Simulation summary

[r²SCAN] V-Cr-Pd compound V5Cr4Pd [P4/mmm]: field gradient Vzz (Pd) = -4.89 ×10²¹ V/m², field gradient's asymmetry (Pd) = 0.00, quadrupole coupling size (Pd) = 78.1 MHz, highest NQR line (Pd) = 23.4 MHz
[r2SCAN+rVV10] barium zinc antimonide (Ba2ZnSb2) [Ibam], (110) surface plane: surface energy = 0.56 J/m2
[r²SCAN] cobalt ruthenium boride (Co3RuB4) [Pm]: net magnetic moment = 0.00 μB/atom
[PET-OMat-S (machine-learned potential)] Ta-Ni-Al compound TaNi2Al3 [P4/mmm]: lowest optical phonon at the zone centre (negative if imaginary) = 104.2 cm⁻¹
[r²SCAN] silver zinc gallium sulfide (AgZn2GaS4) [I-42m], T = 600 K: lattice thermal conductivity within one 100 nm grain (a) = 1.4 W/(m K), lattice thermal conductivity within one 100 nm grain (b) = 1.4 W/(m K), lattice thermal conductivity within one 100 nm grain (c) = 1.3 W/(m K)
[r²SCAN] Rh-Cu-Al compound RhCuAl2 [P4/mmm]: colour CIELAB (L*) = 71, colour CIELAB (a*) = 20, colour CIELAB (b*) = 8, colour CIELAB (C*) = 22
[r2SCAN+rVV10] sodium yttrium scandium telluride (Na3Y2ScTe6) [C2/m]: formation energy = -1.52 eV/atom
[r2SCAN+rVV10] C16H16N4O6S2 [P-1]: nearest neighbours (H–N) = 1.03 Å, nearest neighbours (C–H) = 1.08 Å, nearest neighbours (C–C) = 1.36 Å, nearest neighbours (O–S) = 1.45 Å
[r²SCAN] La-Ni-Ga compound La4NiGa [C2/c]: field gradient Vzz (Ni) = 9.00 ×10²¹ V/m², field gradient's asymmetry (Ni) = 0.65, quadrupole coupling size (Ni) = 35.3 MHz, highest NQR line (Ni) = 18.8 MHz, field gradient Vzz (Ga) = 5.13 ×10²¹ V/m², field gradient's asymmetry (Ga) = 0.25
[r²SCAN] AgY3GeS7 [P63]: quadrupole coupling size (Ge) = 12.0 MHz, highest NQR line (Ge) = 2.00 MHz
[r²SCAN] potassium dysprosium copper selenide (K2Dy4Cu4Se9) [C2/m]: bulk modulus = 51 GPa
[r²SCAN] promethium palladium hydride (PmPd7H2) [Fm-3m] (remark: 4f moments left out): net magnetic moment = 0.00 μB/atom
[r²SCAN] palladium indium antimonide (Pd9InSb2) [P4/mmm]: bulk modulus = 162 GPa
[r2SCAN with spin–orbit coupling] low-temperature covellite (copper(II) sulfide) (remark: The undoped crystal's own electrons and holes change the coefficient by 10 μV/K or more up to 10²¹ per cm³ at 300 K, up to 10²¹ at 600 K and up to 10²¹ at 900 K, and the second set's often at heavier doping and lower temperature too. Those values hang on the overlap, and on giving electrons and holes the same relaxation time. r2SCAN can close a real gap. HSE06 gives these bands no gap): undoped Seebeck coefficient (300 K) = 8 μV/K, undoped Seebeck coefficient (600 K) = 16 μV/K, undoped Seebeck coefficient (900 K) = 24 μV/K
[HSE] strontium lead telluride (SrPbTe2) [P4/mmm]: calculated least direct gap = 1.54 eV, calculated band gap with spin-orbit coupling = 0.52 eV
[MACE-MPA-0 (machine-learned potential)] iridium chromium bismuth oxide (IrCr2BiO8) [Cmmm]: volume = 11.6 Å³/atom
[r²SCAN] Ba3Pd7B2 [R-3m]: plasma frequency = 2.49 eV, rms Fermi velocity = 4.17 ×10⁵ m/s, resistivity times mean free path = 35.0 ×10⁻¹⁶ Ω m², lowest plasma frequency = 2.19 eV, highest plasma frequency = 2.99 eV, resistivity times mean free path along best axis = 24.9 ×10⁻¹⁶ Ω m²
[r2SCAN+U] VAlAsO6 [P42nm]: vibrational free energy (50 K) = 86 meV/atom, vibrational free energy (100 K) = 86 meV/atom, vibrational free energy (200 K) = 82 meV/atom, vibrational free energy (298 K) = 72 meV/atom, vibrational free energy (600 K) = 10 meV/atom, vibrational free energy (1000 K) = -125 meV/atom
[r²SCAN] zirconium titanium platinum antimonide (Zr2TiPt4Sb4) [I-42m] (remark: signs depend on the cell's orientation): Pockels coefficient (r41) = 1.18 pm/V, Pockels coefficient (r63) = 1.04 pm/V
[r²SCAN] Ba-Sr-Ni compound Ba6Sr8Ni [R-3]: volume = 57.2 Å³/atom
[GGA-PBEsol] Pt4SiGe [Imma]: formation energy = -0.46 eV/atom
[r²SCAN] Gd(CO3)F [P-62m]: calculated least direct gap = 3.97 eV
[r²SCAN] Ti-Rh-Pt-In compound Ti3RhPtIn3 [P-6]: Curie temperature = 92 K, mean field temperature = 166 K, Curie Weiss temperature = 131 K, magnon bandwidth = 317 meV
[HSE] Y4Si3H4Br4F10 [C2/m]: calculated band gap = 3.05 eV